Ni10PtFe (C2/m) by r²SCAN => unit-cell volume 266.7 Å³, number of formula units Z 2
Al3La5Sr (P63/mcm) by r²SCAN => cell volume V 562.3 Å³, number of atoms in the cell 18
B2AsP (R3m) by r²SCAN+rVV10 => unit cell volume (hexagonal axes) 453.2 Å³, number of atoms in the cell 36
Co2Ni4CuPt3 (C2) by PET-OMat-S (machine-learned potential) => volume of the unit cell 250.0 Å³, number of atoms in the cell 20
MoTaO4 (P21/c) by GGA-PBEsol => unit cell volume (Z = 2) 135.4 Å³, volume per atom 11.28 Å³
FeReGe (P63/mmc) by GGA-PBEsol => volume of the conventional unit cell (6 atoms) 77.56 Å³, volume per atom 12.93 Å³
Sn3LaP4 (Pm-3m) by LDA => volume of the conventional unit cell 179.8 Å³, number of atoms in the cell 8
CuGeO3 (copper metagermanate) (P21/c) by r²SCAN+U => unit cell volume 204.6 Å³, number of formula units Z 4, volume per atom 10.23 Å³